Computed values

Hf5Ir3 (space group P63/mcm) | DFT (r2SCAN) | unit cell volume (Z = 2) 300.5 Å³
KHgBr₃ (space group Pm3̄m, No. 221) | HSE12s | unit cell volume (Z = 1) 171.3 Å³
Sn₃Si (space group P4̄m2, No. 115) | DFT-LDA | cell volume 116.9 Å³ | number of formula units Z 1
La₂BiAlO₆ (space group P4/mmm, No. 123) | MACE-MPA-0 (machine-learned potential) | unit cell volume 142.0 Å³ | number of formula units Z 1
AgCuCdSnSe₄ (space group I4̄, No. 82) | DFT (PBEsol) | cell volume V 408.3 Å³ | number of atoms in the cell 16
Al3InN4 (space group Cm) | DFT (PBEsol) | unit-cell volume 186.1 Å³ | number of atoms in the cell 16
lead sulfide (space group P6₃/mmc, No. 194) | DFT (PBE) | cell volume V (4 atoms) 131.7 Å³
ZrMo₃N₄ (space group P3̄m1, No. 164) | DFT (PBEsol) | unit cell volume 82.21 Å³ | number of atoms in the cell 8 | volume per atom 10.28 Å³
CsYZnF₆ (space group Imma, No. 74) | DFT (PBE) | conventional cell volume (36 atoms) 701.6 Å³
AlB2-type titanium diboride (space group P6/mmm, No. 191) | DFT (r2SCAN) | cell volume 25.62 Å³ | number of atoms in the cell 3 | volume per atom 8.540 Å³
AlGeP (space group P3m1, No. 156) | PET-OMat-S (machine-learned potential) | volume of the unit cell (Z = 2) 131.1 Å³
Mn₁₆GaGe (space group C2/m, No. 12) | PET-OMat-S (machine-learned potential) | unit cell volume (36 atoms) 404.4 Å³
Au2GaAl3 (space group Pn-3m) | DFT (r2SCAN) | volume of the unit cell (12 atoms) 218.4 Å³
ZrVS₄ (space group P2/m, No. 10) | rVV10 | cell volume (6 atoms) 122.3 Å³
ZrAuCu2 (space group Pmm2) | DFT (r2SCAN) | unit cell volume (4 atoms) 62.68 Å³ | volume per atom 15.67 Å³
SnNb₅S₁₂ (space group Pmma, No. 51) | r2SCAN+rVV10 | cell volume V 725.4 Å³ | number of formula units Z 2 | volume per atom 20.15 Å³
LaTiFe₄Si₄ (space group C2/m, No. 12) | DFT (PBE) | cell volume (Z = 2) 292.2 Å³ | volume per atom 14.61 Å³
cesium hexafluoroplatinate(IV) (space group Fm3̄m, No. 225) | PET-MAD-S 1.6 (machine-learned potential) | volume of the unit cell 734.6 Å³ | number of atoms in the cell 36
EuCuCmTe₃ (space group Cmcm, No. 63) | r2SCAN+rVV10 | conventional cell volume (24 atoms) 704.2 Å³
HfTi₂InC (space group P4/mmm, No. 123) | hybrid DFT (HSE06) | unit cell volume 80.41 Å³ | number of formula units Z 1
Na₂HgGeSe₄ (space group I4̄2m, No. 121) | PET-OMAD-S (machine-learned potential) | volume of the conventional unit cell 377.9 Å³ | number of atoms in the cell 16
MgGe₂ (space group R3̄m, No. 166) | DFT (r2SCAN) | volume of the unit cell (hexagonal axes) 185.8 Å³ | number of atoms in the cell 9 | volume per atom 20.65 Å³
NbVW (space group P3̄m1, No. 164) | BEEF-vdW | cell volume 95.47 Å³ | number of formula units Z 2
Co9Au6O20 (space group R-3m) | r2SCAN+U | unit-cell volume (hexagonal axes, 105 atoms) 1266 Å³ | volume per atom 12.06 Å³